Simulation summary

When Ca8AsP3Br4 (space group R-3m) is calculated with r2SCAN+rVV10, the me* in the ab plane is 0.50 m_e and the electron effective mass along c is 0.55 m_e. When SrIn2I4 (space group C2/m) is calculated with r2SCAN+rVV10, the electron mass parallel to the b-axis is 0.32 m_e, the effective electron mass at 8° to the ab-plane normal is 0.51 m_e and the electron effective mass at 8° from the a axis is 1.5 m_e. When MnEuOSe (space group #36) is calculated with r²SCAN, the electron effective mass along c is 0.73 m_e, the electron mass parallel to the a-axis is 1.4 m_e and the electron mass parallel to the b-axis is 2.0 m_e. When thallium beryllium chromium sulfide (TlBeCrS3) (space group #63) is calculated with r²SCAN, the electron effective mass along c is 0.40 m_e, the electron mass parallel to the a-axis is 5.5 m_e and the electron mass parallel to the b-axis is 19 m_e. We ran r2SCAN+U on magnesium cobalt oxide (Mg5CoO6) (space group #12) and found that its electron mass parallel to the b-axis is 16 m_e and its electron mass parallel to the a-axis is 17 m_e. We ran r²SCAN on Rb5SbO5 (space group C2) and found that its me* (4° from [001]) is 0.41 m_e, its me* at 4° from the (100) plane normal is 0.42 m_e and its electron mass parallel to the b-axis is 0.50 m_e. When NaCl2F8 (space group #15) is calculated with r²SCAN, the electron m* at 2° relative to [101] is 12 m_e and the electron m* at 21° relative to [10−1] is 40 m_e. We ran r²SCAN on Ca4BiO13P3 (space group #11) and found that its electron m* at 4° relative to [10−1] is 0.97 m_e, its electron mass parallel to the b-axis is 2.2 m_e and its electron m* at 4° relative to [101] is 5.4 m_e. When MgAl(HPO4)(PO4)·2H2O (space group #4) is calculated with r²SCAN, the electron m* at 5° relative to [101] is 0.53 m_e and the electron mass transverse to that direction is 0.51 m_e. When GeTaF7 (space group P21/m) is calculated with r2SCAN+rVV10, the effective electron mass at 11° to the ab-plane normal is 5.1 m_e, the electron mass parallel to the b-axis is 6.1 m_e and the electron effective mass at 11° from the a axis is 19 m_e. When magnesium niobium vanadium oxide (MgNb4VO12) (space group #1) is calculated with r2SCAN+U, the electron m* at 10° relative to [1−10] is 1.6 m_e, the effective electron mass at 12° to the ab-plane normal is 2.7 m_e and the electron m* at 7° relative to [110] is 6.3 m_e. When CaCuScTeS2 (space group Cmcm) is calculated with r²SCAN, the electron mass parallel to the a-axis is 0.43 m_e, the electron effective mass along c is 1.6 m_e and the electron mass parallel to the b-axis is 4.4 m_e.